First-principles data

| compound | space group | theory | remark | ν (strongest Raman line) [cm^-1] |
|---|---|---|---|---|
| RaNiO3 | P63/mmc, #194 | r2SCAN+U | with a line 80% as strong at 439 cm⁻¹ | 635 |